1. CaZnGaAl2 [I4mm]: r²SCAN mean atoms-in-molecules (AIM) charge on Ca 1.38 e, mean atoms-in-molecules (AIM) charge on Zn -1.45 e, mean atoms-in-molecules (AIM) charge on Ga -1.81 e, mean atoms-in-molecules (AIM) charge on Al 0.94 e
2. TiMn2GaC2 [P63/mmc]: r²SCAN mean atoms-in-molecules (AIM) charge on Ti 1.70 e, mean atoms-in-molecules (AIM) charge on Mn 0.87 e, mean atoms-in-molecules (AIM) charge on Ga -0.30 e, mean atoms-in-molecules (AIM) charge on C -1.57 e
3. Sr9In4 [I4/m]: r²SCAN mean atoms-in-molecules (AIM) charge on Sr 1.15 e, mean atoms-in-molecules (AIM) charge on In -2.49 e
4. Sr2Zn2GeSi [P-6m2]: r²SCAN mean atoms-in-molecules (AIM) charge on Sr 1.40 e, mean atoms-in-molecules (AIM) charge on Zn -0.17 e, mean atoms-in-molecules (AIM) charge on Ge -1.25 e, mean atoms-in-molecules (AIM) charge on Si -1.21 e
5. ordered Rb0.2K0.8Cl [C2/m]: r²SCAN+rVV10 mean atoms-in-molecules (AIM) charge on Rb 0.84 e, mean atoms-in-molecules (AIM) charge on K 0.85 e, mean atoms-in-molecules (AIM) charge on Cl -0.85 e
6. Y4NS2 [R-3m]: r²SCAN mean atoms-in-molecules (AIM) charge on Y 1.41 e, mean atoms-in-molecules (AIM) charge on N -2.05 e, mean atoms-in-molecules (AIM) charge on S -1.59 e
7. L21 Co2MnSn: r²SCAN mean atoms-in-molecules (AIM) charge on Co -0.40 e, mean atoms-in-molecules (AIM) charge on Mn 0.56 e, mean atoms-in-molecules (AIM) charge on Sn 0.25 e
8. Mn2Co2Ir2AlSi [P-4m2]: r²SCAN mean atoms-in-molecules (AIM) charge on Mn 0.78 e, mean atoms-in-molecules (AIM) charge on Co -0.20 e, mean atoms-in-molecules (AIM) charge on Ir -2.01 e, mean atoms-in-molecules (AIM) charge on Al 2.09 e, mean atoms-in-molecules (AIM) charge on Si 0.77 e
9. Y2Rh3PtGa4 [P-4m2]: r²SCAN mean atoms-in-molecules (AIM) charge on Y 1.83 e, mean atoms-in-molecules (AIM) charge on Rh -1.14 e, mean atoms-in-molecules (AIM) charge on Pt -1.21 e, mean atoms-in-molecules (AIM) charge on Ga 0.24 e
10. C15H14ClN3O5 [P-1]: r²SCAN+rVV10 mean atoms-in-molecules (AIM) charge on C 0.23 e, mean atoms-in-molecules (AIM) charge on H 0.20 e, mean atoms-in-molecules (AIM) charge on O -0.93 e, mean atoms-in-molecules (AIM) charge on N -0.44 e, mean atoms-in-molecules (AIM) charge on Cl -0.21 e
11. C14H12ClNO2S [P-1]: r²SCAN+rVV10 mean atoms-in-molecules (AIM) charge on C 0.15 e, mean atoms-in-molecules (AIM) charge on H 0.16 e, mean atoms-in-molecules (AIM) charge on O -1.24 e, mean atoms-in-molecules (AIM) charge on N -1.35 e, mean atoms-in-molecules (AIM) charge on S 0.07 e, mean atoms-in-molecules (AIM) charge on Cl -0.28 e
12. Ba2ScPt4Ga3 [P-4m2]: r²SCAN mean atoms-in-molecules (AIM) charge on Ba 1.27 e, mean atoms-in-molecules (AIM) charge on Sc 1.56 e, mean atoms-in-molecules (AIM) charge on Pt -1.30 e, mean atoms-in-molecules (AIM) charge on Ga 0.36 e
13. La4IrPt [C2/m]: r²SCAN mean atoms-in-molecules (AIM) charge on La 1.10 e, mean atoms-in-molecules (AIM) charge on Ir -2.26 e, mean atoms-in-molecules (AIM) charge on Pt -2.15 e
14. CrTeSe [P3m1]: r²SCAN+rVV10 mean atoms-in-molecules (AIM) charge on Cr 1.08 e, mean atoms-in-molecules (AIM) charge on Te -0.38 e, mean atoms-in-molecules (AIM) charge on Se -0.70 e
15. K2LiSbO4 [I-4]: r²SCAN mean atoms-in-molecules (AIM) charge on K 0.85 e, mean atoms-in-molecules (AIM) charge on Li 0.90 e, mean atoms-in-molecules (AIM) charge on Sb 2.74 e, mean atoms-in-molecules (AIM) charge on O -1.33 e
16. Ti5Bi [P-62m]: r²SCAN mean atoms-in-molecules (AIM) charge on Ti 0.30 e, mean atoms-in-molecules (AIM) charge on Bi -1.52 e
17. Ba3Ag3Zn8 [Immm]: r²SCAN mean atoms-in-molecules (AIM) charge on Ba 1.22 e, mean atoms-in-molecules (AIM) charge on Ag -0.61 e, mean atoms-in-molecules (AIM) charge on Zn -0.23 e
18. YGeTe4 [Cmc21]: r²SCAN+rVV10 mean atoms-in-molecules (AIM) charge on Y 1.76 e, mean atoms-in-molecules (AIM) charge on Ge 0.22 e, mean atoms-in-molecules (AIM) charge on Te -0.49 e
19. La4CBiTe [Cmcm]: r²SCAN+rVV10 mean atoms-in-molecules (AIM) charge on La 1.30 e, mean atoms-in-molecules (AIM) charge on C -1.87 e, mean atoms-in-molecules (AIM) charge on Bi -1.79 e, mean atoms-in-molecules (AIM) charge on Te -1.54 e
20. ordered Fr2Te0.5Se0.5 [P4/mmm]: r²SCAN+rVV10 mean atoms-in-molecules (AIM) charge on Fr 0.73 e, mean atoms-in-molecules (AIM) charge on Te -1.44 e, mean atoms-in-molecules (AIM) charge on Se -1.48 e
21. IrBi2 [P21/c]: r²SCAN+rVV10 mean atoms-in-molecules (AIM) charge on Ir -0.77 e, mean atoms-in-molecules (AIM) charge on Bi 0.38 e
22. K5Cr2S6 [Cc]: r²SCAN+rVV10 mean atoms-in-molecules (AIM) charge on K 0.82 e, mean atoms-in-molecules (AIM) charge on Cr 1.32 e, mean atoms-in-molecules (AIM) charge on S -1.13 e
23. In2CrF5 [C2/m]: r²SCAN+U+rVV10 mean atoms-in-molecules (AIM) charge on In 0.92 e, mean atoms-in-molecules (AIM) charge on Cr 2.06 e, mean atoms-in-molecules (AIM) charge on F -0.78 e
24. KCaScCl6 [P-31c]: r²SCAN+rVV10 mean atoms-in-molecules (AIM) charge on K 0.88 e, mean atoms-in-molecules (AIM) charge on Ca 1.60 e, mean atoms-in-molecules (AIM) charge on Sc 2.03 e, mean atoms-in-molecules (AIM) charge on Cl -0.75 e
25. Cs2AgNpI6 [P-3m1]: r²SCAN+U mean atoms-in-molecules (AIM) charge on Cs 0.87 e, mean atoms-in-molecules (AIM) charge on Ag 0.37 e, mean atoms-in-molecules (AIM) charge on Np 1.81 e, mean atoms-in-molecules (AIM) charge on I -0.65 e
26. BaMg3Ga2 [C2/m]: r²SCAN mean atoms-in-molecules (AIM) charge on Ba 1.18 e, mean atoms-in-molecules (AIM) charge on Mg 1.27 e, mean atoms-in-molecules (AIM) charge on Ga -2.49 e
27. Y5Ir2In [I4/mcm]: r²SCAN mean atoms-in-molecules (AIM) charge on Y 1.46 e, mean atoms-in-molecules (AIM) charge on Ir -2.52 e, mean atoms-in-molecules (AIM) charge on In -2.23 e
28. La2MgPt3Si4 [P-4m2]: r²SCAN mean atoms-in-molecules (AIM) charge on La 1.59 e, mean atoms-in-molecules (AIM) charge on Mg 1.57 e, mean atoms-in-molecules (AIM) charge on Pt -1.83 e, mean atoms-in-molecules (AIM) charge on Si 0.18 e
29. Ca2Ir3O9 [Im-3]: r²SCAN mean atoms-in-molecules (AIM) charge on Ca 1.67 e, mean atoms-in-molecules (AIM) charge on Ir 1.91 e, mean atoms-in-molecules (AIM) charge on O -1.01 e
30. La3Rh7Zn2 [R-3m]: r²SCAN mean atoms-in-molecules (AIM) charge on La 1.45 e, mean atoms-in-molecules (AIM) charge on Rh -0.67 e, mean atoms-in-molecules (AIM) charge on Zn 0.19 e
31. Ti2Si3 [Fmmm]: r²SCAN mean atoms-in-molecules (AIM) charge on Ti 1.30 e, mean atoms-in-molecules (AIM) charge on Si -0.87 e
32. La6Bi5Se [C2/m]: r²SCAN+rVV10 mean atoms-in-molecules (AIM) charge on La 1.56 e, mean atoms-in-molecules (AIM) charge on Bi -1.58 e, mean atoms-in-molecules (AIM) charge on Se -1.43 e